Simulation summary

Sc7Sn3N2 [I4/mmm] by DFT-r2SCAN → cell volume V (Z = 2) 462.5 Å³
ordered PbSe0.2Te0.8 [I4/mmm, #139] by GFN1-xTB (tight binding) → cell volume V (20 atoms) 586.9 Å³
WCrIr2 [Pmm2] by DFT-r2SCAN → conventional cell volume (Z = 1) 57.20 Å³
BaAgHTe [P3m1, #156] by DFT-HSE06 → unit-cell volume (4 atoms) 101.1 Å³